DFT results

Li2CdGeSe2Te2 (space group C2) by PBEsol → energy relative to the Fmm2 order -8.679 meV/atom